ZnCrS2 (space group I212121); r²SCAN+rVV10; magnetic moment 4.0 μB/formula unit
Cu3Au-type PdCu3; r²SCAN; net magnetic moment per formula unit 0.00 μB
orthorhombic BaCdMnO4 (space group Fmm2, no. 42); HLE16; total magnetic moment 0.00 μB per formula unit
orthorhombic LaMgCo2Ni2 (space group Imm2, no. 44); r²SCAN; net magnetic moment 3.20 μB/formula unit
rhombohedral BiScO3 (space group R3c, no. 161); r²SCAN+rVV10; net moment 0.00 μB/formula unit
tetragonal LaMoSbO6 (space group P-421m, no. 113); r²SCAN; total spin moment per formula unit 0.00 μB
CsLaMo2O8 (space group P4/nnc); r²SCAN; total magnetic moment 0.00 μB per formula unit
rhombohedral Cu2MoBr6 (space group R-3, no. 148); r²SCAN+D4; magnetic moment per formula unit 2.00 μB
cubic Rb2MnI6 (space group Fm-3m, no. 225); HSE (remark: other calculations of this phase find no net moment); net magnetic moment 3.02 μB per formula unit
orthorhombic Mg2GdCd5 (space group Cmcm, no. 63); PBE+U; net magnetic moment 0.00 μB per formula unit
ZrCr2Nb2N5 (space group Imm2); GGA-PBE (remark: not the ground state); net magnetic moment 5.05 μB per formula unit
rhombohedral Mg2Mn3AlS8 (space group R-3m, no. 166); GGA-PBEsol (remark: another spin order may be lower); total magnetic moment per formula unit 6.58 μB
trigonal Ni2Pd3 (space group P-3m1, no. 164); r²SCAN; net magnetic moment 0.00 μB per formula unit
orthorhombic NbRhP (space group Pnma, no. 62); r²SCAN; total magnetic moment per formula unit 0.00 μB
rhombohedral Ca2Co3Au (space group R-3m, no. 166); vdW-DF-C09 (remark: another spin order may be lower); magnetic moment per formula unit 3.52 μB
triclinic CaCuP2O7 (space group P-1, no. 2); r²SCAN; total magnetic moment 0.00 μB per formula unit
V2Re2STe7 (space group P3m1); r²SCAN+rVV10 (remark: another spin order may be lower); total spin moment 3.84 μB/formula unit
L12 Mn3Ge (space group Pm-3m, no. 221); TM (remark: other calculations of this phase find no net moment); magnetic moment 5.36 μB/formula unit
orthorhombic Nb2WVS8 (space group Pmm2, no. 25); r²SCAN+D3(BJ)-ATM (remark: doubtful; another spin order may be lower); total spin moment 2.36 μB/formula unit
L12 Ni3Pt; rSCAN; total spin moment 2.78 μB per formula unit
orthorhombic ReOs (space group Pnma, no. 62); GGA-PBE; magnetic moment 0.00 μB/formula unit
trigonal K3V3O6(AsO4)2 (space group P31m, no. 157); r²SCAN; magnetic moment per formula unit 0.00 μB
GeSi2O6 (space group Fdd2); r²SCAN; magnetic moment 0.00 μB per formula unit
orthorhombic Cu4HfO4 (space group Pcca, no. 54); r²SCAN; magnetic moment 0.00 μB per formula unit